Computed values

Calculations on Rb3 Se8 Ti1 Y3 (R-3m) with HSE06 yield a calculated smallest direct gap of 1.77 eV, a calculated electronic band gap Eg with SOC included of 1.62 eV and a calculated lowest direct bandgap including spin-orbit interaction of 1.62 eV.